When LaMgCu (P-62m, no. 189) is calculated with r2SCAN, the energy above hull is 9 meV/atom, the cohesive energy is 3.34 eV/atom, the states at Fermi level is 0.90 per eV per atom, the unenhanced Sommerfeld coefficient is 6.36 mJ/(mol K²) and the density is 5.25 g/cm³.
We ran PBEsol+DMFT on TaTi2Nb3Pt2 (C2, no. 5) and found that its electronic heat capacity coefficient γ is 14.680 mJ/(mol K²).
We ran r2SCAN on TiZn (Pmma, no. 51) and found that its energy above hull is 25 meV/atom, its cohesive energy is 3.32 eV/atom, its states at Fermi level is 0.56 per eV per atom, its unenhanced Sommerfeld coefficient is 2.66 mJ/(mol K²) and its density is 6.07 g/cm³.
When Sc3ZrO (P4/mmm, no. 123) is calculated with r2SCAN, the energy above hull is 110 meV/atom, the cohesive energy is 5.30 eV/atom, the states at Fermi level is 1.02 per eV per atom, the unenhanced Sommerfeld coefficient is 12.05 mJ/(mol K²) and the density is 4.26 g/cm³.